{"formula": "potassium nitrate-IV", "case": "valence-band holes", "xc": "HSE06 + spin-orbit coupling", "remark": "The holes are so heavy that they may hop rather than move in bands, which the calculation assumes", "Seebeck coefficient at 900 K and a carrier concentration of 1e+18 cm⁻³ [μV K⁻¹]": 863, "Seebeck coefficient at 900 K and a carrier concentration of 1e+19 cm⁻³ [μV K⁻¹]": 665, "Seebeck coefficient at 900 K and a carrier concentration of 1e+20 cm⁻³ [μV K⁻¹]": 466, "Seebeck coefficient at 900 K and a carrier concentration of 1e+21 cm⁻³ [μV K⁻¹]": 266}
{"formula": "In2MoO6", "sg": "P42/mnm", "case": "valence-band holes", "xc": "HSE06 + spin-orbit coupling", "Seebeck coefficient at 900 K and a carrier concentration of 1e+18 cm⁻³ [μV K⁻¹]": 751, "Seebeck coefficient at 900 K and a carrier concentration of 1e+19 cm⁻³ [μV K⁻¹]": 553, "Seebeck coefficient at 900 K and a carrier concentration of 1e+20 cm⁻³ [μV K⁻¹]": 357, "Seebeck coefficient at 900 K and a carrier concentration of 1e+21 cm⁻³ [μV K⁻¹]": 180}
{"formula": "AgTiVO5", "sg": "C2/c", "case": "valence-band holes", "xc": "HSE06 + spin-orbit coupling", "remark": "The holes are so heavy that they may hop rather than move in bands, which the calculation assumes", "Seebeck coefficient at 900 K and a carrier concentration of 1e+18 cm⁻³ [μV K⁻¹]": 814, "Seebeck coefficient at 900 K and a carrier concentration of 1e+19 cm⁻³ [μV K⁻¹]": 615, "Seebeck coefficient at 900 K and a carrier concentration of 1e+20 cm⁻³ [μV K⁻¹]": 417, "Seebeck coefficient at 900 K and a carrier concentration of 1e+21 cm⁻³ [μV K⁻¹]": 215}
{"formula": "B2 RhAl", "sg": "Pm-3m", "case": "electrons", "xc": "HSE06 + spin-orbit coupling", "Seebeck coefficient at 900 K and a carrier concentration of 1e+18 cm⁻³ [μV K⁻¹]": -9, "Seebeck coefficient at 900 K and a carrier concentration of 1e+19 cm⁻³ [μV K⁻¹]": -9, "Seebeck coefficient at 900 K and a carrier concentration of 1e+20 cm⁻³ [μV K⁻¹]": -9, "Seebeck coefficient at 900 K and a carrier concentration of 1e+21 cm⁻³ [μV K⁻¹]": -11}
{"formula": "HfS3 (hafnium trisulfide)", "sg": "Cmcm", "case": "valence-band holes", "xc": "HSE06 + spin-orbit coupling", "Seebeck coefficient at 900 K and a carrier concentration of 1e+18 cm⁻³ [μV K⁻¹]": 726, "Seebeck coefficient at 900 K and a carrier concentration of 1e+19 cm⁻³ [μV K⁻¹]": 528, "Seebeck coefficient at 900 K and a carrier concentration of 1e+20 cm⁻³ [μV K⁻¹]": 337, "Seebeck coefficient at 900 K and a carrier concentration of 1e+21 cm⁻³ [μV K⁻¹]": 174}
{"formula": "anti-Ruddlesden-Popper Sr4P2O", "sg": "I4/mmm", "case": "holes", "xc": "HSE06 + spin-orbit coupling", "Seebeck coefficient at 900 K and a carrier concentration of 1e+18 cm⁻³ [μV K⁻¹]": 750, "Seebeck coefficient at 900 K and a carrier concentration of 1e+19 cm⁻³ [μV K⁻¹]": 552, "Seebeck coefficient at 900 K and a carrier concentration of 1e+20 cm⁻³ [μV K⁻¹]": 354, "Seebeck coefficient at 900 K and a carrier concentration of 1e+21 cm⁻³ [μV K⁻¹]": 168}
{"formula": "BiScO4", "sg": "P2/c", "case": "electrons as charge carriers", "xc": "r2SCAN + spin-orbit coupling", "Seebeck coefficient at 900 K and a carrier concentration of 1e+18 cm⁻³ [μV K⁻¹]": -590, "Seebeck coefficient at 900 K and a carrier concentration of 1e+19 cm⁻³ [μV K⁻¹]": -395, "Seebeck coefficient at 900 K and a carrier concentration of 1e+20 cm⁻³ [μV K⁻¹]": -220, "Seebeck coefficient at 900 K and a carrier concentration of 1e+21 cm⁻³ [μV K⁻¹]": -99}
{"formula": "ScInSnF6", "sg": "P3m1", "case": "holes", "xc": "HSE06 + spin-orbit coupling", "remark": "The holes are so heavy that they may hop rather than move in bands, which the calculation assumes", "Seebeck coefficient at 900 K and a carrier concentration of 1e+18 cm⁻³ [μV K⁻¹]": 802, "Seebeck coefficient at 900 K and a carrier concentration of 1e+19 cm⁻³ [μV K⁻¹]": 603, "Seebeck coefficient at 900 K and a carrier concentration of 1e+20 cm⁻³ [μV K⁻¹]": 405, "Seebeck coefficient at 900 K and a carrier concentration of 1e+21 cm⁻³ [μV K⁻¹]": 203}
{"formula": "orthorhombic aluminum molybdate", "case": "valence-band holes", "xc": "HSE06", "Seebeck coefficient at 900 K and a carrier concentration of 1e+18 cm⁻³ [μV K⁻¹]": 818, "Seebeck coefficient at 900 K and a carrier concentration of 1e+19 cm⁻³ [μV K⁻¹]": 620, "Seebeck coefficient at 900 K and a carrier concentration of 1e+20 cm⁻³ [μV K⁻¹]": 422, "Seebeck coefficient at 900 K and a carrier concentration of 1e+21 cm⁻³ [μV K⁻¹]": 228}
{"formula": "sodalite-type Sr4Al6O12Te", "case": "electrons as charge carriers", "xc": "HSE06 + spin-orbit coupling", "Seebeck coefficient at 900 K and a carrier concentration of 1e+18 cm⁻³ [μV K⁻¹]": -513, "Seebeck coefficient at 900 K and a carrier concentration of 1e+19 cm⁻³ [μV K⁻¹]": -317, "Seebeck coefficient at 900 K and a carrier concentration of 1e+20 cm⁻³ [μV K⁻¹]": -139}
{"formula": "beta-lithium sulfate", "case": "valence-band holes", "xc": "HSE06 + spin-orbit coupling", "remark": "The holes are so heavy that they may hop rather than move in bands, which the calculation assumes", "Seebeck coefficient at 900 K and a carrier concentration of 1e+18 cm⁻³ [μV K⁻¹]": 909, "Seebeck coefficient at 900 K and a carrier concentration of 1e+19 cm⁻³ [μV K⁻¹]": 711, "Seebeck coefficient at 900 K and a carrier concentration of 1e+20 cm⁻³ [μV K⁻¹]": 512, "Seebeck coefficient at 900 K and a carrier concentration of 1e+21 cm⁻³ [μV K⁻¹]": 314}
{"formula": "Cu2ZnSnSeS3", "sg": "P1", "case": "valence-band holes", "xc": "HSE06 + spin-orbit coupling", "Seebeck coefficient at 900 K and a carrier concentration of 1e+18 cm⁻³ [μV K⁻¹]": 719, "Seebeck coefficient at 900 K and a carrier concentration of 1e+19 cm⁻³ [μV K⁻¹]": 527, "Seebeck coefficient at 900 K and a carrier concentration of 1e+20 cm⁻³ [μV K⁻¹]": 332, "Seebeck coefficient at 900 K and a carrier concentration of 1e+21 cm⁻³ [μV K⁻¹]": 155}
{"formula": "Sb2SiTe4", "sg": "R-3m", "case": "holes", "xc": "r2SCAN + spin-orbit coupling", "remark": "The undoped crystal's own electrons and holes change the coefficient by 10 μV/K or more up to 10¹⁸ per cm³ at 300 K, up to 10¹⁹ at 600 K and up to 10²⁰ at 900 K, and the second set's often at heavier doping and lower temperature too. Those values hang on the gap, and on giving electrons and holes the same relaxation time. r2SCAN usually makes a gap too narrow. HSE06 gives these bands a gap of 0.13 eV", "Seebeck coefficient at 900 K and a carrier concentration of 1e+20 cm⁻³ [μV K⁻¹]": 172}
{"formula": "MgZn2TeO6", "sg": "C2/c", "case": "valence-band holes", "xc": "HSE06 + spin-orbit coupling", "Seebeck coefficient at 900 K and a carrier concentration of 1e+18 cm⁻³ [μV K⁻¹]": 858, "Seebeck coefficient at 900 K and a carrier concentration of 1e+19 cm⁻³ [μV K⁻¹]": 660, "Seebeck coefficient at 900 K and a carrier concentration of 1e+20 cm⁻³ [μV K⁻¹]": 461, "Seebeck coefficient at 900 K and a carrier concentration of 1e+21 cm⁻³ [μV K⁻¹]": 263}
{"formula": "Ag6SiO4(SeO4)", "sg": "I41/amd", "case": "electrons as charge carriers", "xc": "HSE06 + spin-orbit coupling", "Seebeck coefficient at 900 K and a carrier concentration of 1e+18 cm⁻³ [μV K⁻¹]": -443, "Seebeck coefficient at 900 K and a carrier concentration of 1e+19 cm⁻³ [μV K⁻¹]": -369, "Seebeck coefficient at 900 K and a carrier concentration of 1e+20 cm⁻³ [μV K⁻¹]": -185}
{"formula": "MgGeF6", "sg": "Fm-3m", "case": "electrons", "xc": "HSE06 + spin-orbit coupling", "Seebeck coefficient at 900 K and a carrier concentration of 1e+18 cm⁻³ [μV K⁻¹]": -566, "Seebeck coefficient at 900 K and a carrier concentration of 1e+19 cm⁻³ [μV K⁻¹]": -369, "Seebeck coefficient at 900 K and a carrier concentration of 1e+20 cm⁻³ [μV K⁻¹]": -182}